Formula  Space group  Method  Permittivity at 633 nm (ε1)  Permittivity at 633 nm (ε2)
FeNi2Cu  I4/mmm  r2SCAN  -8.7  35
BaAg2ZnAl  Imm2  r2SCAN  -12  13
Zr3Pd2PtGa3  P-6  r2SCAN  7.9  28
CaGaP  Pnma  r2SCAN  17  6.1
Zr4C2SbSe  P-6m2  r2SCAN  -0.56  16
BaPtZn3  Cmcm  r2SCAN  -9.3  12
NbFeCoIr  Pmmm  r2SCAN  16  49
CaLaPdSi3  Fmmm  r2SCAN  9.7  18
LaNi2Al  P6_3/mmc  r2SCAN  -2.7  17
PtTe  R-3m  r²SCAN+rVV10  1.6  25
IrPt3Sb8  R-3  r2SCAN  20  26
V12Rh3Pt  Pmmm  r2SCAN  -14  42
BaTl2Sb  P4mm  r²SCAN+rVV10  11  20
Ca2MgCu4Ga3  P-4m2  r2SCAN  -13  9.6
TaRu5Ga4  P4/mmm  r2SCAN  11  16
Ca2AgAl4Si3  P-4m2  r2SCAN  0.93  21